{"compound": "t-ZrO₂(001)/orthorhombic GeAsSe(001) junction", "method": "r²SCAN+rVV10", "work of separation [J/m²]": 0.47, "d_min (film–substrate) [Å]": 3.00, "potential step due to the interface dipole [eV]": 0.84}
{"compound": "Pm-3m FeNi3(100) on Pm-3m KNiF3(100)", "method": "r²SCAN+rVV10", "remark": "this method failed a lab check: work of separation", "work of separation [J/m²]": 1.48}
{"compound": "W(110) on SrF2(111) (fluorite structure)", "method": "r²SCAN+rVV10", "remark": "this method failed a lab check: a work of adhesion's change between two substrates", "work of separation [J/m²]": 0.580, "effective work of adhesion min(W_sep, 2γ_metal) [J/m²]": 0.585, "equilibrium wetting angle θeq [degrees]": 148}
{"compound": "palmierite-type Ba₃V₂O₈(01-12)/cubic SrTiO₃(110) junction", "method": "r²SCAN+rVV10", "work of separation [J/m²]": 1.12, "d_min (film–substrate) [Å]": 2.22, "potential step due to the interface dipole [eV]": -1.08}
{"compound": "In(101)/TiO₂(001) (anatase structure) interface", "method": "r²SCAN+rVV10", "remark": "this method failed a lab check: a work of adhesion's change between two substrates", "work of separation [J/m²]": 0.67, "effective work of adhesion min(W_sep, 2γ_metal) [J/m²]": 0.67, "equilibrium wetting angle θeq [degrees]": 72}
{"compound": "F-43m GaSb(110) on Fm-3m BaF2(110)", "method": "r²SCAN+rVV10", "work of separation [J/m²]": 0.556, "d_min (film–substrate) [Å]": 1.99, "potential step due to the interface dipole [eV]": 2.57}
{"compound": "Ni(111)/LiYF₄(101) (scheelite structure) interface", "method": "r²SCAN+rVV10", "remark": "this method failed a lab check: a work of adhesion's change between two substrates", "work of separation [J/m²]": 0.54, "effective work of adhesion min(W_sep, 2γ_metal) [J/m²]": 0.54, "equilibrium wetting angle θeq [degrees]": 141}
{"compound": "orthorhombic YGe(001)/cubic ScPd₃(110) junction, fit 2", "method": "r²SCAN+rVV10", "work of separation [J/m²]": 3.21, "d_min (film–substrate) [Å]": 2.42, "contact potential difference Φ(YGe) − Φ(ScPd₃) [eV]": -1.33}
{"compound": "TaN(10-11) [P-6m2]/orthorhombic PbCl₂(001) junction", "method": "r²SCAN+rVV10", "remark": "this method failed a lab check: work of separation", "work of separation [J/m²]": 1.82}
{"compound": "Sn(100)/NiSi₂(110) (fluorite structure) interface", "method": "r²SCAN+rVV10", "work of separation [J/m²]": 1.34, "effective work of adhesion min(W_sep, 2γ_metal) [J/m²]": 1.19, "equilibrium wetting angle θeq [degrees]": 0, "interfacial separation [Å]": 2.57}
{"compound": "cubic MgS(100)/tetragonal SrWO₄(001) junction", "method": "r²SCAN+rVV10", "work of separation [J/m²]": 1.15, "d_min (film–substrate) [Å]": 2.05, "potential step due to the interface dipole [eV]": 0.337}
{"compound": "t-HfO₂(001)/tetragonal MnF₂(100) junction", "method": "r²SCAN+rVV10", "work of separation [J/m²]": 1.55, "d_min (film–substrate) [Å]": 2.00, "potential step due to the interface dipole [eV]": 1.11}
{"compound": "hexagonal CaP(10-10)/cubic GaN(110) junction", "method": "r²SCAN+rVV10", "work of separation [J/m²]": 1.92, "d_min (film–substrate) [Å]": 1.76, "potential step due to the interface dipole [eV]": -2.29}
{"compound": "rhombohedral Ti₂O₃(01-12)/cubic CoAl(110) junction", "method": "r²SCAN+rVV10", "work of separation [J/m²]": 1.90, "d_min (film–substrate) [Å]": 1.94, "contact potential difference Φ(Ti₂O₃) − Φ(CoAl) [eV]": -1.97}
{"compound": "trigonal Mg₃Nb₆O₁₁(01-12)/trigonal Te(10-10) junction", "method": "r²SCAN+rVV10", "work of separation [J/m²]": 1.39, "d_min (film–substrate) [Å]": 2.79, "potential step due to the interface dipole [eV]": -1.08}
{"compound": "hexagonal AlN(0001)A/hexagonal Sc₂O₂S(0001) junction", "method": "r²SCAN+rVV10", "work of separation [J/m²]": 3.55, "d_min (film–substrate) [Å]": 1.78, "potential step due to the interface dipole [eV]": -1.86}
{"compound": "P42/mnm IrO2(110) on P42/mnm SnO2(100)", "method": "r²SCAN+rVV10", "remark": "this method failed a lab check: work of separation", "work of separation [J/m²]": 0.897}
{"compound": "rhombohedral Sb(0001)/rhombohedral Y₆WO₁₂(10-11) junction", "method": "r²SCAN+rVV10", "remark": "this method failed a lab check: work of separation", "work of separation [J/m²]": 0.47}
{"compound": "hexagonal C(0001)/cubic TiC(100) junction", "method": "r²SCAN+rVV10", "work of separation [J/m²]": 0.424, "d_min (film–substrate) [Å]": 3.50, "contact potential difference Φ(C) − Φ(TiC) [eV]": -0.331}
{"compound": "CsCl-type YAg(100)/monoclinic V₂O₅(001) junction", "method": "r²SCAN+rVV10", "remark": "this method failed a lab check: work of separation", "work of separation [J/m²]": 5.42}
{"compound": "tetragonal WO₃(001)/tetragonal SnO(001) junction", "method": "r²SCAN+rVV10", "work of separation [J/m²]": 0.55, "d_min (film–substrate) [Å]": 2.98, "potential step due to the interface dipole [eV]": 2.24}
{"compound": "Pm-3m SrTl(111) on R-3c Ga2O3(0001)", "method": "r²SCAN+rVV10", "remark": "this method failed a lab check: work of separation", "work of separation [J/m²]": 1.84}
{"compound": "eulytine-type Bi₄Ge₃O₁₂(110)/α-CaF₂(110) junction", "method": "r²SCAN+rVV10", "work of separation [J/m²]": 0.795, "d_min (film–substrate) [Å]": 1.85, "potential step due to the interface dipole [eV]": 1.30}
{"compound": "orthorhombic Pd₃S(110)/orthorhombic PrScO₃(100) junction", "method": "r²SCAN+rVV10", "remark": "this method failed a lab check: work of separation", "work of separation [J/m²]": 1.35}
{"compound": "orthorhombic Sc₂Se₃(001)/tetragonal BiOF(001) junction", "method": "r²SCAN+rVV10", "work of separation [J/m²]": 0.683, "d_min (film–substrate) [Å]": 2.15, "potential step due to the interface dipole [eV]": 1.45}
{"compound": "rhombohedral perovskite CsGeI₃(11-20)/cubic In₂O₃(110) junction", "method": "r²SCAN+rVV10", "work of separation [J/m²]": 0.64, "d_min (film–substrate) [Å]": 1.80, "potential step due to the interface dipole [eV]": 1.00}
{"compound": "Pm-3n Nb3Pt(100) on Pnma Ba3GeO(010)", "method": "r²SCAN+rVV10", "remark": "this method failed a lab check: work of separation", "work of separation [J/m²]": 2.01}
{"compound": "I41md NbAs(101) on P-4m2 HgCdTe2(001) [zincblende (100)]", "method": "r²SCAN+rVV10", "remark": "this method failed a lab check: work of separation", "work of separation [J/m²]": 1.33}
{"compound": "CuPd(110)/HfO₂(111) (baddeleyite structure) interface", "method": "r²SCAN+rVV10", "remark": "this method failed a lab check: a work of adhesion's change between two substrates", "work of separation [J/m²]": 1.29, "effective work of adhesion min(W_sep, 2γ_metal) [J/m²]": 1.29, "equilibrium wetting angle θeq [degrees]": 110}
{"compound": "orthorhombic InPO₄(011)/cubic PbTe(100) junction", "method": "r²SCAN+rVV10", "work of separation [J/m²]": 0.46, "d_min (film–substrate) [Å]": 2.45, "potential step due to the interface dipole [eV]": 1.00}
{"compound": "cubic Bi₂Sn₂O₇(110)/rhombohedral LaAlO₃(11-20) junction", "method": "r²SCAN+rVV10", "work of separation [J/m²]": 1.26, "d_min (film–substrate) [Å]": 1.86, "potential step due to the interface dipole [eV]": -0.48}
{"compound": "B2 HoHg(100)/tetragonal WO₃(001) junction", "method": "r²SCAN+rVV10", "remark": "this method failed a lab check: work of separation", "work of separation [J/m²]": 4.25}